DFT results

- zirconium nickel aluminum silicide (ZrNi2Al4Si) [I4/mmm, tetragonal], spin-orbit: if heavy: DFT-r2SCAN r2SCAN resistivity of a square wire of width 8 nm at 300 K, including any spin-orbit correction 26.0 μΩ·cm
- Ni3ZnGaGe [P-6m2], spin-orbit: if heavy: DFT-r2SCAN r2SCAN resistivity of a square wire of width 8 nm at 300 K, including any spin-orbit correction 6.8 μΩ·cm
- lithium hydride (Li2H) [R-3m, rhombohedral], spin-orbit: if heavy: DFT-r2SCAN r2SCAN resistivity of a square wire of width 8 nm at 300 K, including any spin-orbit correction 28.3 μΩ·cm
- zirconium copper silicide (ZrCuSi2) [P4/nmm, tetragonal], spin-orbit: if heavy: DFT-r2SCAN r2SCAN resistivity of a square wire of width 8 nm at 300 K, including any spin-orbit correction 36.6 μΩ·cm
- cadmium indium sulfide (CdIn5S8) [F-43m, cubic]: DFT-r2SCAN r2SCAN resistivity of a square wire of width 8 nm at 300 K, including any spin-orbit correction 192.9 μΩ·cm, Drude relaxation time at 300 K (r2SCAN, with any spin-orbit correction) 4.4 fs, phonon-limited resistivity at 77 K from the Ziman formula (r2SCAN, including any spin-orbit correction) 27.52 μΩ·cm, intraband plasma energy at the r2SCAN level 2.70 eV, (1/ρ)(dρ/dT) of the phonon-limited resistivity at 300 K in r2SCAN with any SOC correction 0.357 % per K, ratio of worst-direction to best-direction resistivity in r2SCAN, after any SOC correction 1.00